ZrIrGe (Pnma) by G₀W₀@r2SCAN → excited-electron lifetime at 2 eV from one-shot GW 6.1 fs, G0W0 electron inelastic mean free path at 2 eV 1.4 nm, G0W0 electron inelastic mean free path at 5 eV 0.6 nm, G0W0 hole lifetime at 2 eV 6.6 fs, inelastic mean free path (IMFP) of 2 eV holes from G₀W₀ 1.5 nm
BaSr2(PO4)2 (R-3m), holes by HSE06 with spin–orbit coupling → thermoelectric power (TEP) at 900 K with doping of 1e+18 per cubic centimetre 868 uV/K, thermoelectric power (TEP) at 900 K with doping of 1e+19 per cubic centimetre 669 uV/K, thermoelectric power (TEP) at 900 K with doping of 1e+20 per cubic centimetre 471 uV/K, thermoelectric power (TEP) at 900 K with doping of 1e+21 per cubic centimetre 272 uV/K